Simulation summary

r2SCAN run on InHf6N4 (Cmcm) finished: unit cell volume = 627.0 Å³, number of atoms in the cell = 44, volume per atom = 14.25 Å³